Calculated properties

1. Al0.75Ga0.25As0.0625Sb0.9375/In0.3125Ga0.6875As0.5625Sb0.4375 on In0.125Ga0.875Sb(001): HSE06+SOC electron barrier from the first layer into the second -1.036 eV, hole barrier from the first layer into the second -0.221 eV, calculated first layer's gap 1.352 eV, calculated second layer's gap 0.095 eV
2. InAs0.9375P0.0625/MgS0.375Se0.125Te0.5 on InAs(110): HSE06+SOC (remark: this method failed a lab check: barrier for electrons) electron barrier from the first layer into the second 1.46 eV
3. GaAs0.4375Sb0.5625/AlAs0.375Sb0.625 on InP0.9375Sb0.0625(001): HSE06+SOC electron barrier from the first layer into the second 0.451 eV, hole barrier from the first layer into the second 0.386 eV, calculated first layer's gap 0.643 eV, calculated second layer's gap 1.480 eV
4. Si0.0625Ge0.9375/Si0.78125Ge0.21875 on Si0.375Ge0.625(001): HSE06+SOC electron barrier from the first layer into the second -0.536 eV, hole barrier from the first layer into the second 0.555 eV, calculated first layer's gap 0.769 eV, calculated second layer's gap 0.789 eV
5. In0.8125Ga0.1875As0.375P0.625/In0.375Ga0.625As0.375P0.625 on InP(110): HSE06+SOC electron barrier from the first layer into the second -0.025 eV, hole barrier from the first layer into the second -0.129 eV, calculated first layer's gap 1.047 eV, calculated second layer's gap 0.893 eV
6. Al0.8125Ga0.1875Sb/AlAs0.0625Sb0.9375 on AlAs0.0625Sb0.9375(001): HSE06+SOC electron barrier from the first layer into the second -0.010 eV, hole barrier from the first layer into the second 0.125 eV, calculated first layer's gap 1.409 eV, calculated second layer's gap 1.524 eV
7. Sr0.5Pb0.5TiO3/BiAl0.25Sc0.75O3 on BiAl0.25Sc0.75O3(001): a dielectric-dependent hybrid+SOC (remark: this method failed a lab check: barrier for electrons) electron barrier from the first layer into the second 0.466 eV
8. In0.5Ga0.5As/In0.625Al0.375As on InP(001): HSE06+SOC electron barrier from the first layer into the second 0.335 eV, hole barrier from the first layer into the second 0.162 eV, calculated first layer's gap 0.652 eV, calculated second layer's gap 1.149 eV